Calculated properties

compound; space group; system; functional; remark; result; measured
triclinic PdSeICl; P-1, no. 2; -; r2SCAN + spin-orbit coupling; -; "VB spin splitting 0.00 meV; valence-band spin-splitting constant 0.00 eV Å; magnitude of the conduction-band spin splitting 0.00 meV; SOC-induced spin-splitting parameter α (conduction band) 0.00 eV Å"; -
cubic Ca12Pd6Bi; Im-3, no. 204; -; r²SCAN; -; "average Bader volume of Ca 17.9 Å^3; average Bader volume of Pd 41.6 Å^3; average Bader volume of Bi 68.4 Å^3"; -
triclinic sodium manganese pyrophosphate; P-1, no. 2; -; r2SCAN+U; -; "stiffness coefficient c44 34.5 GPa; stiffness coefficient c55 36.0 GPa; stiffness coefficient c66 30.9 GPa; stiffness coefficient c14 9.6 GPa; stiffness coefficient c15 8.1 GPa; stiffness coefficient c16 -9.4 GPa"; -
rhombohedral Rb3Y3HfS8; R-3m, no. 166; -; r2SCAN+rVV10; -; "d_NN(Hf–S) 2.58 Å; d_NN(Y–S) 2.72 Å; d_NN(Rb–S) 3.29 Å"; -
Ag2In2TeSe3; C2; -; r2SCAN+rVV10; -; "stiffness coefficient c11 67.7 GPa; stiffness coefficient c12 45.0 GPa; stiffness coefficient c13 40.0 GPa; stiffness coefficient c22 59.8 GPa; stiffness coefficient c23 46.2 GPa; stiffness coefficient c33 67.6 GPa"; -
TiH2Se2; C2/m; -; r2SCAN+rVV10; -; "distance between nearest hydrogen atoms 0.75 Å; d_NN(Ti–Se) 2.55 Å"; -
chalcopyrite-type CuPN2; -; (102) slab; r2SCAN+rVV10; -; E_vac − E_F 5.54 eV; -
monoclinic La3BiO6; P21/m, no. 11; -; r²SCAN; -; "density 7.39 g cm⁻³; cohesive energy per atom 6.18 eV atom⁻¹"; -
Pr4Th3Ni3; P63mc; interstitial N; r²SCAN; in a cell of 20 atoms; "binding energy E_b of one inserted N atom 2.94 eV; excess volume of the cell with one added N atom over the pristine cell 3.6 Å^3"; -
Rb2CoF4; I4/mmm; -; r2SCAN+U; -; "T_N 50 K; magnetic ordering temperature in the mean-field approximation 120 K; Curie–Weiss temperature -123 K; energy span of the magnon dispersion 21 meV; maximum spin-wave velocity 9.2 km/s"; Néel temperature = 101 K (K2NiF4 type)
trigonal CdPtCl6; P-31c, no. 163; -; r2SCAN+rVV10 shifted to the HSE06 gap; -; "ordinary index n_o at 589 nm (E ⊥ c) 2.15; refractive index along the c axis at 589 nm 2.13"; -
In0.375Al0.625As0.1875P0.8125/GaAs heterojunction, pseudomorphic on GaAs(001); -; -; HSE06 + spin-orbit coupling; -; "barrier height for electrons going from the first layer to the second layer -0.124 eV; barrier height for holes going from the first layer to the second layer -0.657 eV; calculated E_g(first layer) 2.08 eV; calculated E_g(second layer) 1.30 eV"; -
orthorhombic MnFe5Sn2; Amm2, no. 38; -; r²SCAN; doubtful: it includes the strain energy of another functional's geometry; energy of mixing ΔE_mix (reference states: Mn3Sn and Fe3Sn, both in space group P63/mmc) -17.30 meV atom⁻¹; -
La8Sb3As3; C2; -; r2SCAN+rVV10; -; total spin magnetization with SOC 1.72 μB per formula unit; -
RuN2; Pnnm; V substituting for Ru, 1 in 8; GGA-PBEsol; -; ΔE_sub -1.44 eV; -
monoclinic MgCd2SeSTe; Cm, no. 8; +3% equibiaxial strain in (001), other strain components zero; RS-DDH; -; calculated bandgap 2.02 eV; -